Compound; Symmetry; Method; Remark; Result
LiSbO2; P21/c; DFT-PBE; -; total spin moment per formula unit 0.00 μB
Bi2Hg2LiNa; P-3m1, No. 164; DFT-r2SCAN; -; total spin moment 0.00 μB per formula unit
TaAmEu2O6; P2_1/c, No. 14; DFT-r2SCAN; -; total spin moment per formula unit 20.0 μB
Ru2LaKO6; P4/mmm, No. 123; DFT-PBE; "doubtful; another spin order may be lower"; net moment per formula unit 0.71 μB
CoBa2B6O12; R-3, No. 148; DFT-PBEsol; -; magnetic moment 3.00 μB/formula unit
GaTaO4; I41/a; DFT-r2SCAN; -; magnetic moment 0.00 μB per formula unit
Ag3PO4; P63mc; DFT-r2SCAN; -; total moment μ_tot 0.00 μB per formula unit
Ca2BN5; P4/mmm, No. 123; DFT-r2SCAN; -; total magnetic moment per formula unit 0.00 μB
Mn6Ge2P; P-62m, No. 189; DFT (LDA); doubtful: the result may owe much to the strain of another method's geometry; magnetic moment 16.33 μB/formula unit
Zr2Sr3O7; I4/mmm, No. 139; DFT-r2SCAN; -; magnetic moment 0.00 μB/formula unit
Ru8MnLi; P-6m2, No. 187; DFT-r2SCAN; -; magnetic moment 0.00 μB per formula unit
HfTa5C6; C2/m; DFT-PBEsol; -; magnetic moment 0.00 μB/formula unit
Cr2GeVSe6; R3, No. 146; DFT-r2SCAN; -; total magnetic moment 7.6 μB per formula unit
BiAgTlCl6; C2, No. 5; r2SCAN+rVV10; -; total magnetic moment 0.00 μB per formula unit
NiCrN2; I-42d, No. 122; DFT (LDA); -; total spin moment per formula unit 0.05 μB
RhRuBaN; Pmmm, No. 47; DFT-r2SCAN; -; total magnetic moment 0.00 μB per formula unit